Simulation summary

HISS gives Cd₃SnS₄ (P4/mmm) a cell volume (Z = 1) of 168.8 Å³.

MS2 predicts that Lu₅Sn₃ (P6₃/mcm) has a volume of the unit cell (Z = 2) of 403.0 Å³.

HSEsol predicts that BaCaZn₂Pb₂ (P3̄m1) has a cell volume V of 165.9 Å³ and a number of formula units Z of 1.

PBEsol predicts that BaMnSb₂ (I4/mmm) has a unit-cell volume (Z = 4) of 460.2 Å³.

r²SCAN predicts that Zn₃AsI₃ (Pm) has a conventional cell volume (7 atoms) of 218.8 Å³.

PBEsol gives Ca₄Ag (I4/m) a unit-cell volume (Z = 2) of 338.6 Å³ and a volume per atom of 33.86 Å³.

r²SCAN gives NaBH₃ (C2/m) a unit cell volume of 190.6 Å³ and a number of atoms in the cell of 20.

PET-OMat-S (machine-learned potential) gives CuSe2 (Pa-3) a cell volume of 232.9 Å³ and a number of formula units Z of 4.

PET-OMAD-S (machine-learned potential) gives P₂Se (I4₁/amd) a volume of the unit cell (12 atoms) of 202.7 Å³.

SevenNet-l3i5+D3(BJ) (machine-learned potential) predicts that Cd₅BeS₃Te₃ (Cm) has a volume of the unit cell of 654.5 Å³ and a number of formula units Z of 2.

PET-OMat-S (machine-learned potential) predicts that HfTa₃Nb₄ (I4₁/amd) has a unit cell volume (Z = 4) of 598.4 Å³ and a volume per atom of 18.70 Å³.

HSEsol predicts that Li₂PbF₆ (lithium hexafluoroplumbate) (R3) has a cell volume (hexagonal axes) of 330.6 Å³ and a number of formula units Z of 3.

PBE predicts that Nb2VB6 (R-3m) has a volume of the unit cell (hexagonal axes) of 239.6 Å³ and a number of atoms in the cell of 27.

r²SCAN gives SnGe (P6₃mc) a unit cell volume of 115.0 Å³, a number of atoms in the cell of 4 and a volume per atom of 28.75 Å³.

PET-OMat-S (machine-learned potential) predicts that L12 AgPt₃ (Pm3̄m) has a conventional cell volume of 63.92 Å³ and a number of formula units Z of 1.

PBEsol predicts that yttrium hafnate pyrochlore has a volume of the conventional unit cell of 1127 Å³, a number of formula units Z of 8 and a volume per atom of 12.81 Å³.